orthorhombic B4BaO7 (Pnma, orthorhombic); hybrid DFT (HSE06); theoretical energy band gap: 8.44 eV